r2SCAN+rVV10 shifted to the HSE06 gap gives CdK2SSe [No. 11] a long-wavelength refractive index of 2.05, a high-frequency dielectric constant ε∞ of 4.21, an optical constant n at 589 nm of 2.18, a long-wavelength Δn of 0.087, a birefringence (λ = 589 nm) of 0.141 and an absorption threshold for vertical transitions at α = 1 μm⁻¹ of 2.54 eV.